Simulation summary

Y4Sn3 in I-43d by DFT-r2SCAN -> cell volume (Z = 4) 804.4 Å³
Ag2 Bi1 Ga1 O4 in P-3m1 by DFT (LDA) -> cell volume V 114.4 Å³, number of formula units Z 1, volume per atom 14.31 Å³
rock-salt SrTe in Fm-3m by DFT-PBEsol -> conventional cell volume 289.5 Å³, number of atoms in the cell 8
In1 Ir1 Ti2 in I4/mmm by DFT-r2SCAN -> unit-cell volume 281.4 Å³, number of formula units Z 4
As3 S1 Sc4 in Cmmm by DFT-r2SCAN -> unit cell volume 317.2 Å³, number of formula units Z 2, volume per atom 19.83 Å³
zinc-blende aluminium phosphide by DFT (LDA) -> unit cell volume 160.7 Å³, number of atoms in the cell 8, volume per atom 20.09 Å³
lanthanum trialuminide (LaAl3) in Pmmn by DFT-HSE06 -> unit cell volume (Z = 2) 176.6 Å³, volume per atom 22.08 Å³
RuIrCu in P4/nmm by r2SCAN+D3(BJ)-ATM -> unit cell volume (6 atoms) 78.53 Å³
D022 titanium trialuminide by DFT-PBE -> conventional cell volume (Z = 2) 127.4 Å³, volume per atom 15.93 Å³
Au6 Cd1 Li1 in P4/mmm by optB86b-vdW -> volume of the unit cell 137.6 Å³, number of formula units Z 1
Ba1 Po2 Sn1 in R-3m by DFT-PBE -> volume of the unit cell (hexagonal axes, Z = 3) 494.6 Å³
Cl6 Cs2 I1 Sb1 in Fm-3m by r2SCAN+rVV10 -> cell volume 1466 Å³, number of atoms in the cell 40
ordered BaZr0.5Ti0.5O3 in Fm-3m by SevenNet-l3i5+D3(BJ) (machine-learned potential) -> unit cell volume 557.8 Å³, number of atoms in the cell 40
KLiNb2O6 in R3 by DFT (LDA) -> unit cell volume (hexagonal axes) 364.6 Å³, number of formula units Z 3, volume per atom 12.15 Å³
AcNiH4 in P21/m by DFT-r2SCAN -> unit-cell volume 130.2 Å³, number of atoms in the cell 12
Al6 Fr1 Li2 Sb3 Te6 in P-4m2 by r2SCAN+D4 -> unit cell volume (18 atoms) 561.6 Å³
Zn2Ta3NbN8 in R-3m by MACE-MPA-0 (machine-learned potential) -> unit cell volume (hexagonal axes) 505.5 Å³, number of formula units Z 3
VGe2 in Fddd by r2SCAN+rVV10 -> unit cell volume 344.8 Å³, number of formula units Z 8
Ba3Al8 in Immm by DFT-r2SCAN -> cell volume V (Z = 2) 609.0 Å³
Ge3 Ir1 La1 in I4mm by DFT-PBE -> unit-cell volume (10 atoms) 203.6 Å³, volume per atom 20.36 Å³
MgZn2Te3 in Imm2 by DFT-r2SCAN -> volume of the unit cell (Z = 2) 362.8 Å³
C3 Ta2 W2 in C2/m by PET-OMat-S (machine-learned potential) -> cell volume V 167.4 Å³, number of formula units Z 2, volume per atom 11.96 Å³
Bi2 Lu1 Y1 in C2/m by DFT-HSE06 -> volume of the conventional unit cell (8 atoms) 245.6 Å³
ordered Rb0.75K0.25H in Pm-3m by MS1 -> unit cell volume 214.8 Å³, number of atoms in the cell 8
N3 Nb2 Ta1 in P-62m by PET-MAD-S 1.6 (machine-learned potential) -> unit cell volume 65.38 Å³, number of atoms in the cell 6
barium titanium selenide (BaTiSe3) in Amm2 by DFT-PBEsol -> unit-cell volume (Z = 2) 252.6 Å³, volume per atom 25.26 Å³
Ga1 La3 N1 in R-3c by DFT-PBEsol -> unit cell volume (hexagonal axes, 30 atoms) 747.0 Å³
Br1 Cl5 Cs2 Ge1 in I4mm by DFT-r2SCAN -> cell volume V (18 atoms) 568.0 Å³, volume per atom 31.55 Å³
La3 P2 Se1 in Immm by r2SCAN+rVV10 -> volume of the unit cell 332.9 Å³, number of atoms in the cell 12, volume per atom 27.74 Å³
Ga1 Ni1 O6 Pr2 in P-1 by DFT-r2SCAN -> cell volume (Z = 2) 228.6 Å³
Co1 Cu1 Li4 O4 in P2/m by MACE-MPA-0 (machine-learned potential) -> unit-cell volume 97.45 Å³, number of atoms in the cell 10
Ag1 Bi2 Mg4 Sb3 in Pm by PET-OMAD-S (machine-learned potential) -> unit cell volume 275.3 Å³, number of formula units Z 1